DFT results

We ran r²SCAN with HSE06 band edges on a substitutional P atom in lonsdaleite germanium (in the growth that favours it most) (remark: further charges may be stable) and found that its formation energy with Fermi level in mid gap is 0.53 eV.

We ran r2SCAN on Hf₅TiS₆ (P-62m, no. 189) and found that its calculated band gap is 0.00 eV.

When ordered BeSnAs₁.₅P₀.₅ (C2, no. 5) is calculated with r2SCAN, the mean on site force constant (Be) is 120 N/m, the mean on site force constant (Sn) is 182 N/m, the mean on site force constant (As) is 165 N/m and the mean on site force constant (P) is 175 N/m.

We ran r2SCAN on X2-Lu2SiO5 (C2/c) and found that its isochoric specific heat at 298 K is 0.314 J/(g K).